zinc-blende CdTe [F-43m], Cd vacancy / r2SCAN / metastable transition level above valence band (0/-1): 0.14 eV / metastable transition level above valence band (-1/-2): 0.32 eV
diamond cubic silicon [Fd-3m], H_{i}-Sn_{Si} associate / r2SCAN / metastable transition level above valence band (+1/0): 0.52 eV / metastable transition level above valence band (0/-1): 0.37 eV